We ran r2SCAN on Heusler CeAu2In and found that its volume of the unit cell is 360.8 Å³ and its number of formula units Z is 4.
We ran r2SCAN+rVV10 on Bi8Se7 in P-3m1 and found that its cell volume V is 1365 Å³, its number of formula units Z is 3 and its volume per atom is 30.33 Å³.